DFT results

Ba2SrAu (P4/mmm)
functional: BEEF-vdW
unit cell volume: 184.7 Å³
number of formula units Z: 1

Rb3BSe3 (P63/m)
functional: hybrid DFT (HSE06)
unit cell volume: 534.5 Å³
number of atoms in the cell: 14

K2Zn3P2I2 (Ima2)
functional: DFT (PBE)
unit cell volume: 1091 Å³
number of atoms in the cell: 36

PtCu5 (P-62m)
functional: PET-OMat-S (machine-learned potential)
unit cell volume: 75.63 Å³
number of formula units Z: 1

LaCuGe$_{3}$ (I4mm, No. 107)
functional: DFT (LDA)
unit cell volume: 186.4 Å³
number of atoms in the cell: 10
volume per atom: 18.64 Å³

NaNbO3 (R3c)
functional: DFT (PBE)
unit cell volume (hexagonal axes, Z = 6): 370.8 Å³

C$_{2}$H$_{20}$CuLi$_{2}$N$_{6}$O$_{22}$P$_{6}$ (P$\bar{1}$, No. 2)
functional: r2SCAN+rVV10
unit cell volume (59 atoms): 572.9 Å³
volume per atom: 9.710 Å³

K$_{4}$PI (Pnma, No. 62)
functional: r2SCAN+rVV10
unit cell volume: 912.2 Å³
number of atoms in the cell: 24
volume per atom: 38.01 Å³

LiZrCu$_{4}$ (F$\bar{4}$3m, No. 216)
functional: optB88-vdW
unit cell volume (24 atoms): 339.8 Å³

AuAg$_{2}$Bi (P$\bar{6}$m2, No. 187)
functional: PBEsol+D3(BJ)
unit cell volume: 78.03 Å³
number of atoms in the cell: 4
volume per atom: 19.51 Å³

Fr2Ag4Cu2Te3S (Cm)
functional: PET-MAD-S 1.6 (machine-learned potential)
remark: doubtful: it relaxed to a cell whose proportions differ from the given one's by over 8%
unit cell volume: 868.8 Å³
number of formula units Z: 2

cinnabar-type HgSe (P3221)
functional: r2SCAN+rVV10
unit cell volume: 156.7 Å³
number of formula units Z: 3
volume per atom: 26.12 Å³

ZrPd$_{2}$Sn (P6$_{3}$/mmc, No. 194)
functional: PET-OMAD-S (machine-learned potential)
unit cell volume (8 atoms): 145.0 Å³
volume per atom: 18.13 Å³

dialuminum tritelluride (P3m1, No. 156)
functional: PET-MAD-S 1.6+D3(BJ) (machine-learned potential)
unit cell volume: 146.5 Å³
number of formula units Z: 1

Sr$_{2}$CuNiO$_{3}$Se (P4/nmm, No. 129)
functional: MACE-MPA-0 (machine-learned potential)
unit cell volume: 262.2 Å³
number of atoms in the cell: 16

LiV2O3(PO4) (P21)
functional: r2SCAN+U
unit cell volume: 233.9 Å³
number of atoms in the cell: 22

NaLi2CuMoSe4 (P-42m)
functional: PET-OMat-S (machine-learned potential)
remark: not the ground state
unit cell volume: 225.0 Å³
number of atoms in the cell: 9

CaMoSiO5 (C2/c)
functional: r2SCAN+U
unit cell volume: 388.8 Å³
number of atoms in the cell: 32

AgCu$_{2}$Ga (F$\bar{4}$3m, No. 216)
functional: DFT (PBEsol)
unit cell volume: 217.1 Å³
number of formula units Z: 4
volume per atom: 13.57 Å³

ZrNi7 (P-6m2)
functional: hybrid DFT (HSE06)
remark: doubtful: the cell isn't fully relaxed
unit cell volume (Z = 1): 98.66 Å³

CoPd (Pmmn, No. 59)
functional: PET-OMat-S (machine-learned potential)
unit cell volume (Z = 2): 53.35 Å³
volume per atom: 13.34 Å³

Ta$_{2}$V$_{2}$WCr (P4mm, No. 99)
functional: DFT (LDA)
unit cell volume: 85.72 Å³
number of formula units Z: 1

NbWB (Cmcm, No. 63)
functional: PET-OMAD-S (machine-learned potential)
unit cell volume (12 atoms): 152.6 Å³

Zr$_{3}$FeC (Cmcm, No. 63)
functional: DFT (r2SCAN)
unit cell volume: 344.6 Å³
number of atoms in the cell: 20
volume per atom: 17.23 Å³